film of amorphous Al₀.₆La₀.₄O₁.₅ on molybdenum disulfide monolayer; r2SCAN with hybrid band edges (remark: a learned potential made the glass; this method failed its lab check); electron barrier: 3.231 eV; hole barrier: 1.006 eV
P63/mmc Zr(10-10) on P3121 Se(10-10); r2SCAN+rVV10 with HSE06 band edges (remark: this method failed a lab check: a barrier's change between two metals on one substrate); electron barrier: 1.39 eV; hole barrier: 0.18 eV
junction between (001)-oriented PdSi and (111)-oriented Si; HSE06 (remark: an idealized interface; the same calculation in r2SCAN failed its lab check); electron barrier: 0.71 eV; hole barrier: 0.44 eV
dicalcium stannide (100) with a Ti₂AlC(0001) overlayer; r2SCAN+rVV10 with HSE06 band edges (remark: this method failed a lab check: a barrier's change between two metals on one substrate); electron barrier: -0.05 eV; hole barrier: 0.43 eV
boron phosphate (100) with a cubic tantalum nitride (100) overlayer; r2SCAN+rVV10 with HSE06 band edges (remark: this method failed a lab check: a barrier's change between two metals on one substrate); electron barrier: 2.92 eV; hole barrier: 6.72 eV
zirconium dodecaboride/AlGaN₂(10-10) interface; r2SCAN with HSE06 band edges (remark: this method failed its lab check); electron barrier: 1.91 eV; hole barrier: 2.27 eV
AgMg(110)/β-YF3-structured yttrium fluoride (111) stack; r2SCAN+rVV10 with HSE06 band edges; electron barrier: 3.14 eV
osmium monosilicide (100) with a molybdenum disilicide (001) overlayer; r2SCAN+rVV10 with HSE06 band edges (remark: this method failed a lab check: a barrier's change between two metals on one substrate); electron barrier: 0.691 eV; hole barrier: 0.103 eV
ilmenite-type calcium stannate (10-14) with a HfRu(110) overlayer; r2SCAN+rVV10 with HSE06 band edges (remark: this method failed a lab check: a barrier's change between two metals on one substrate); electron barrier: 0.24 eV; hole barrier: 4.57 eV
P6/mmm TaB2(10-12) on Pca21 PtGeSe(010); r2SCAN+rVV10 with HSE06 band edges (remark: this method failed a lab check: a barrier's change between two metals on one substrate); electron barrier: 0.13 eV; hole barrier: 0.76 eV
Li₂PdO₂(001) with a titanium nitride (100) overlayer; r2SCAN+rVV10 with HSE06 band edges (remark: this method failed a lab check: a barrier's change between two metals on one substrate); electron barrier: 0.833 eV; hole barrier: 2.41 eV
ScNiSi on β-Ga2O3(100); r2SCAN with HSE06 band edges (remark: this method failed its lab check); electron barrier: -0.08 eV; hole barrier: 4.27 eV